{"compound": "Ti4Co3IrGe4", "space_group": "Pm, #6", "method": "hybrid DFT (HSE06)", "cell volume [Å³]": 166.4, "number of formula units Z": 1}
{"compound": "NaCa3SbO6", "space_group": "R-3c, #167", "method": "DFT (r2SCAN)", "volume of the conventional unit cell (hexagonal axes) [Å³]": 856.0, "number of formula units Z": 6, "volume per atom [Å³]": 12.97}